DFT results

MACE-MPA-0 (machine-learned potential) run on CuSc2InN (P4/mmm) finished: cell volume V = 79.50 Å³, number of formula units Z = 1, volume per atom = 15.90 Å³
PBEsol run on SnSi3 (Fmm2, no. 42) finished: cell volume = 402.9 Å³, number of atoms in the cell = 16